Simulation summary

Task: estimate the PBEsol result for the monoclinic Ga3NAsSb(010) surface (Cm) (5.7 Å thick).
Answer: computed direct band gap 0.710 eV

Q: What does LAK give for triclinic Cu2Al2S2TeSe (P1)?
A: The computed direct band gap is 1.905 eV.

Task: estimate the DD-RSH-CAM result for monoclinic C2Cl4S2 (P21/c).
Answer: computed direct band gap 5.943 eV

Task: estimate the HSE06 result for FrGe2F5 (I4/mmm).
Answer: computed direct band gap 3.847 eV and orientationally averaged effective hole mass (harmonic average) 0.554 m_0